Compound & Space group & Case & Functional & Midgap formation energy [eV] \\
\hline
monoclinic copper zirconium telluride (Cu$_{2}$ZrTe$_{3}$) & C2/m, no. 12 & substitutional Al on the Zr site (AlZr), Δμ at the growth limit of lowest defect ΔH$_{f}$ & r²SCAN+rVV10 with HSE06 band edges & 0.48 \\
monoclinic scandium sesquiselenide & C2/m, no. 12 & substitutional Co on the Sc site (CoSc), Wyckoff site 4g, x = 0, y = 0.33, z = 0, growth conditions minimizing the defect's E$_{form}$ & r²SCAN with HSE06 band edges & 0.90 \\